Computed values

compound; space group; functional; result
Ho₅Re₂O₁₂; C2/m, monoclinic; r²SCAN; "shear modulus 84.1 GPa; Young's modulus 219 GPa; Poisson ratio 0.30; density 9.44 g/cm³; hydrostatic bulk modulus 186 GPa; universal anisotropy index 0.44"
LuCu₂O₄; I4₁/a, tetragonal; r2SCAN+U; "shear modulus 77 GPa; Young's modulus 202 GPa"
Ba5Eu8Zn4O21; I4/m; r²SCAN; "shear modulus 53.4 GPa; Young's modulus 140 GPa; Poisson ratio 0.31; density 7.37 g/cm³; hydrostatic bulk modulus 121 GPa; universal anisotropy index 0.52"
YSnGe; Cmcm; r²SCAN; "shear modulus 45.4 GPa; Young's modulus 112 GPa; Poisson ratio 0.24; density 6.50 g/cm³; hydrostatic bulk modulus 68.1 GPa; universal anisotropy index 0.61"
ZrRhB₄; Pbam, orthorhombic; r²SCAN; "shear modulus 142 GPa; Young's modulus 361 GPa; Poisson ratio 0.27; density 6.89 g/cm³; hydrostatic bulk modulus 260 GPa; universal anisotropy index 0.31"
SrIn₆Ga₂; P4/mmm, tetragonal; r²SCAN; "shear modulus 7.2 GPa; Young's modulus 20.5 GPa; Poisson ratio 0.42; density 6.61 g/cm³; hydrostatic bulk modulus 42.7 GPa; universal anisotropy index 3.3"
MgPt₂Ga; P4/mmm, tetragonal; r²SCAN; "shear modulus 74.4 GPa; Young's modulus 195 GPa; Poisson ratio 0.31; density 13.5 g/cm³; hydrostatic bulk modulus 171 GPa; universal anisotropy index 0.44"
Hf₄In₂CP; P-3m1, trigonal; r²SCAN; "shear modulus 80.2 GPa; Young's modulus 198 GPa; Poisson ratio 0.24; density 10.8 g/cm³; hydrostatic bulk modulus 126 GPa; universal anisotropy index 0.06"
YMg₃Pd; P2₁/m, monoclinic; r²SCAN; "shear modulus 21.1 GPa; Young's modulus 56.1 GPa; Poisson ratio 0.33; density 3.99 g/cm³; hydrostatic bulk modulus 54.1 GPa; universal anisotropy index 2.1"
ZnTeO₄; P2₁/c, monoclinic; r2SCAN+rVV10; "shear modulus 83 GPa; Young's modulus 210 GPa"
Cs₃AuGe₄; Pmmn, orthorhombic; r²SCAN; "shear modulus 9.3 GPa; Young's modulus 23.9 GPa; Poisson ratio 0.28; density 4.99 g/cm³; hydrostatic bulk modulus 17.0 GPa; universal anisotropy index 1.7"
Mn₆O₇F₅; Cm, monoclinic; r2SCAN+U; "shear modulus 59.5 GPa; Young's modulus 154 GPa; Poisson ratio 0.29; density 4.51 g/cm³; hydrostatic bulk modulus 100 GPa; universal anisotropy index 4.2"
Dy₄MgRh; F-43m, cubic; r²SCAN; "shear modulus 24.9 GPa; Young's modulus 65.1 GPa; Poisson ratio 0.31; density 8.10 g/cm³; hydrostatic bulk modulus 56.7 GPa; universal anisotropy index 0.00"
LaIrPt; Imma; r²SCAN; "shear modulus 66.2 GPa; Young's modulus 176 GPa; Poisson ratio 0.33; density 15 g/cm³; hydrostatic bulk modulus 173 GPa; universal anisotropy index 0.18"
Y5ZnIn4; P4/mmm; r²SCAN; "shear modulus 30.5 GPa; Young's modulus 78.8 GPa; Poisson ratio 0.29; density 6.27 g/cm³; hydrostatic bulk modulus 63.1 GPa; universal anisotropy index 2.4"
CeOsSi₃; I4mm, tetragonal; r²SCAN; "shear modulus 71.4 GPa; Young's modulus 179 GPa; Poisson ratio 0.26; density 7.77 g/cm³; hydrostatic bulk modulus 122 GPa; universal anisotropy index 0.05"